Simulation summary

According to PBEsol on HSE06 bands + SOC, electrons in 2H-MoTe2 in P63/mmc has a drift mobility μa along a at T = 300 K of 140 cm2/V·s and a drift mobility μc along c at T = 300 K of 150 cm2/V·s.